Simulation summary

Crystal; Space group; Functional; Result
NaSrCrF6; P21/c; r2SCAN+U; "44 component of the elastic stiffness tensor in Voigt notation 30.3 GPa; 55 component of the elastic stiffness tensor in Voigt notation 29.0 GPa; 66 component of the elastic stiffness tensor in Voigt notation 28.3 GPa; 15 component of the elastic stiffness tensor in Voigt notation 14.4 GPa; 25 component of the elastic stiffness tensor in Voigt notation -0.3 GPa; 35 component of the elastic stiffness tensor in Voigt notation 11.4 GPa"
NdP₂Rh₂; P4/nmm; DFT (r2SCAN); "11 component of the elastic stiffness tensor in Voigt notation 251 GPa; 12 component of the elastic stiffness tensor in Voigt notation 118 GPa; 13 component of the elastic stiffness tensor in Voigt notation 129 GPa; 33 component of the elastic stiffness tensor in Voigt notation 267 GPa; 44 component of the elastic stiffness tensor in Voigt notation 85.7 GPa; 66 component of the elastic stiffness tensor in Voigt notation 67.7 GPa"